DFT results

Compound, Space group, Theory, "r2SCAN electronic specific heat coefficient γ, including any spin-orbit correction [mJ/(mol K²)]", "Anisotropic Migdal–Eliashberg critical temperature Tc (r²SCAN, SOC-corrected where applicable) [K]", Electron-phonon coupling constant λ, "Tc (iso. Eliashberg, r2SCAN, incl. any SOC correction) [K]", "Clean-limit London penetration depth (r2SCAN, with any spin-orbit correction) [nm]", "r2SCAN superconducting coherence length in the clean limit, including any spin-orbit correction [nm]"
rhombohedral ScHfN2, R-3m, "Eliashberg theory (on r²SCAN's linear response, with PBEsol's spin-orbit correction)", 2.95, 1.5, 0.44, 1.3, 35, 689